| Crystal | Space group | Case | Method | Remark | Result |
|---|---|---|---|---|---|
| V3GaN | Cmcm | no spin | DFT (r2SCAN) | - | volume 11.8 Å³/atom |
| orthorhombic CaTiO3 | - | nitrogen at the oxygen position, site 8d at 0.21 0.54 0.71, in the growth that favours it most | r2SCAN with HSE06 band edges | further charges may be stable; By its imaginary polar vibration the perfect crystal would distort at 0 K, and these numbers are for the undistorted form | formation energy with Fermi level at valence band top (charge +3) -3.27 eV; formation energy with Fermi level at valence band top (charge +2) -1.09 eV; formation energy with Fermi level at valence band top (charge +1) 1.19 eV; formation energy with Fermi level at valence band top (charge 0) 2.38 eV; formation energy with Fermi level at valence band top (charge -1) 4.06 eV |
| Ag2CuAsS4 | I-4 | - | DFT (r2SCAN) | - | energy above hull 13 meV/atom; cohesive energy 3.23 eV/atom; density 4.77 g/cm³ |
| CuFe2Se4 | Fd-3m | - | DFT (r2SCAN) | - | interband ε2 (0.5 eV) 64; interband ε2 (0.75 eV) 38; interband ε2 (1 eV) 22; interband ε2 (1.25 eV) 15; interband ε2 (1.5 eV) 9.4; interband ε2 (2 eV) 11 |